DFT results

Calculations on RbAgHfTe3 (space group P21/m) with DFT-PBEsol yield a unit cell volume (12 atoms) of 374.4 Å³.
With DFT-r2SCAN, we obtain for chalcopyrite CuGaS2 (space group I-42d) a volume of the unit cell (16 atoms) of 297.4 Å³.
Calculations on monoclinic Bi₃AlO₆ (space group No. 8) with MACE-MPA-0 (machine-learned potential) yield a unit cell volume of 300.3 Å³ and a number of formula units Z of 2.
Calculations on monoclinic Pb₂STe (space group No. 6) with PET-MAD-S 1.6 (machine-learned potential) yield a unit cell volume (4 atoms) of 132.2 Å³.
Calculations on Zn2PCl (space group P3m1) with r2SCAN+D3(BJ) yield a volume of the unit cell of 87.36 Å³, a number of atoms in the cell of 4 and a volume per atom of 21.84 Å³.
Calculations on orthorhombic Sr₂YFe₂AlO₇ (space group No. 46) with r2SCAN+U yield a cell volume V of 696.3 Å³ and a number of atoms in the cell of 52.
Calculations on TiO₂-II with SevenNet-0 (machine-learned potential) yield a volume of the unit cell (12 atoms) of 126.0 Å³ and a volume per atom of 10.50 Å³.
Calculations on rutile MgF₂ (space group No. 136) with DFT-PBEsol yield a cell volume of 65.60 Å³ and a number of atoms in the cell of 6.
Calculations on monoclinic Zn₂Co (space group No. 12) with PET-OMat-S (machine-learned potential) yield a volume of the unit cell (Z = 2) of 77.18 Å³.
With r2SCAN+D3(BJ), we obtain for AgCuCl2 (space group P4/mmm) a unit-cell volume (Z = 1) of 75.13 Å³.
Calculations on monoclinic LaY₆LuSi₈ (space group No. 8) with mBEEF yield a cell volume (Z = 2) of 702.8 Å³.
With DFT-r2SCAN, we obtain for In4AlAs4Sb (space group Cm) a conventional cell volume (20 atoms) of 572.9 Å³ and a volume per atom of 28.65 Å³.
Calculations on rhombohedral Ga₅Al₂As₅Sb₂ (space group No. 160) with DFT-PBEsol yield a unit-cell volume (hexagonal axes, 42 atoms) of 1029 Å³.
Calculations on tetragonal Th₂Al (space group No. 140) with PET-MAD-S 1.6 (machine-learned potential) yield a unit cell volume of 339.2 Å³ and a number of atoms in the cell of 12.
Calculations on monoclinic Ca₂Pd₆Ga (space group No. 12) with r2SCAN+D3(BJ)-ATM yield a unit cell volume of 321.2 Å³, a number of atoms in the cell of 18 and a volume per atom of 17.84 Å³.
With DFT-PBEsol, we obtain for tetragonal Li₈Sb₂Te (space group No. 139) a cell volume V of 408.5 Å³ and a number of formula units Z of 2.